Q: What does HSE06 give for KFeCr2O8 [C2/m]?
A: The sizes of the largest moments within atomic spheres (Fe) is 4.03 μB.

Task: estimate the HSE06 result for Cu2O(SeO4) [C2/m].
Answer: sizes of the largest moments within atomic spheres (Cu) 0.75 μB and sizes of the largest moments within atomic spheres (O) 0.15 μB

Task: estimate the HSE06 result for Mn3SnO6 [Pc].
Answer: sizes of the largest moments within atomic spheres (Mn) 4.17 μB

Task: estimate the HSE06 result for Ba3Sr5Cu5Co3O24 [P1].
Answer: sizes of the largest moments within atomic spheres (Co) 2.76 μB, sizes of the largest moments within atomic spheres (Cu) 0.78 μB and sizes of the largest moments within atomic spheres (O) 0.65 μB